{"compound": "ZnTiO3", "space_group": "Cmc21", "method": "r²SCAN", "unit-cell volume [Å³]": 210.8, "number of formula units Z": 4}
{"compound": "CsHgAlF₆", "space_group": "#149", "method": "HSE06", "cell volume [Å³]": 174.8, "number of atoms in the cell": 9, "volume per atom [Å³]": 19.42}
{"compound": "zincblende BeS", "method": "r²SCAN", "conventional cell volume (8 atoms) [Å³]": 115.6, "volume per atom [Å³]": 14.45}
{"compound": "SmSI-type HfNCl", "method": "optB88-vdW", "cell volume V (hexagonal axes, 18 atoms) [Å³]": 304.5}
{"compound": "NbW₂SiGe₅", "space_group": "#8", "method": "PBEsol", "unit-cell volume [Å³]": 269.4, "number of formula units Z": 2}
{"compound": "Pd₂Ta₅Mo₂N₆", "space_group": "#194", "method": "r²SCAN+rVV10", "volume of the conventional unit cell (30 atoms) [Å³]": 345.9}
{"compound": "NiCrO₃", "space_group": "#2", "method": "r²SCAN+U", "conventional cell volume (Z = 2) [Å³]": 95.90}
{"compound": "TiMoAl₂", "space_group": "#44", "method": "r²SCAN+D3(BJ)-ATM", "conventional cell volume [Å³]": 122.8, "number of atoms in the cell": 8, "volume per atom [Å³]": 15.34}
{"compound": "Sn₅Ge₃O₈", "space_group": "#8", "method": "rVV10", "cell volume [Å³]": 553.9, "number of atoms in the cell": 32}
{"compound": "NiAgSi4", "space_group": "P4/mmm", "method": "SevenNet-0 (machine-learned potential)", "unit cell volume [Å³]": 99.33, "number of formula units Z": 1}
{"compound": "CdZnW₂O₈", "space_group": "#3", "method": "PBEsol", "unit-cell volume [Å³]": 141.4, "number of formula units Z": 1}
{"compound": "potarite (PdHg)", "space_group": "#123", "method": "r²SCAN", "cell volume V [Å³]": 34.98, "number of formula units Z": 1, "volume per atom [Å³]": 17.49}
{"compound": "RuV2O6", "space_group": "P21/c", "method": "r²SCAN", "volume of the conventional unit cell (18 atoms) [Å³]": 179.5, "volume per atom [Å³]": 9.970}
{"compound": "2H-CuAlO₂", "space_group": "#194", "method": "SCAN", "cell volume (8 atoms) [Å³]": 79.55}
{"compound": "HfSnO₄", "space_group": "#12", "method": "r²SCAN", "unit cell volume (Z = 4) [Å³]": 332.6, "volume per atom [Å³]": 13.86}
{"compound": "BaNb₂O₄", "space_group": "#57", "method": "r²SCAN", "unit cell volume (Z = 4) [Å³]": 400.7}
{"compound": "NaLa2RuO6", "space_group": "P21/c", "method": "r²SCAN+rVV10", "unit-cell volume (20 atoms) [Å³]": 263.0, "volume per atom [Å³]": 13.15}
{"compound": "Li₂Mg", "space_group": "#63", "method": "r²SCAN+D3(BJ)", "unit-cell volume (Z = 4) [Å³]": 238.9, "volume per atom [Å³]": 19.91}
{"compound": "Au₂Zn₃", "space_group": "#164", "method": "r²SCAN", "unit cell volume (5 atoms) [Å³]": 85.88}
{"compound": "Ta₂Nb₂AsBi₃", "space_group": "#25", "method": "HSE06", "conventional cell volume (Z = 1) [Å³]": 169.8, "volume per atom [Å³]": 21.23}
{"compound": "AgIn₂", "space_group": "#160", "method": "LDA", "volume of the unit cell (hexagonal axes, Z = 3) [Å³]": 193.5}
{"compound": "Na₂TiO₃", "space_group": "#98", "method": "r²SCAN", "conventional cell volume [Å³]": 676.3, "number of atoms in the cell": 48}
{"compound": "chalcopyrite AgGaSe₂", "method": "r²SCAN", "cell volume [Å³]": 398.1, "number of formula units Z": 4}
{"compound": "PbTi₂SiO₈", "space_group": "#156", "method": "r²SCAN", "unit cell volume [Å³]": 290.0, "number of formula units Z": 1, "volume per atom [Å³]": 24.17}
{"compound": "CaTeF₆", "space_group": "#225", "method": "r²SCAN", "conventional cell volume [Å³]": 649.0, "number of atoms in the cell": 32, "volume per atom [Å³]": 20.28}
{"compound": "FeO₂H", "space_group": "#58", "method": "r²SCAN", "unit cell volume (Z = 2) [Å³]": 63.52}
{"compound": "NaGaHfBr₆", "space_group": "#163", "method": "r²SCAN+rVV10", "unit cell volume [Å³]": 563.4, "number of formula units Z": 2}
{"compound": "ZrRuRhGa", "space_group": "#216", "method": "HISS", "volume of the unit cell [Å³]": 241.5, "number of atoms in the cell": 16}
{"compound": "CaPdN", "space_group": "#123", "method": "r²SCAN+rVV10", "unit-cell volume (6 atoms) [Å³]": 103.3}
{"compound": "Mg2La3Zn", "space_group": "Cmmm", "method": "optB88-vdW", "cell volume (12 atoms) [Å³]": 348.4}
{"compound": "ZrPtGe₂", "space_group": "#31", "method": "PBEsol", "cell volume [Å³]": 138.9, "number of atoms in the cell": 8}
{"compound": "Zn3BeSe4", "space_group": "P-4m2", "method": "r²SCAN", "unit-cell volume [Å³]": 511.2, "number of atoms in the cell": 24}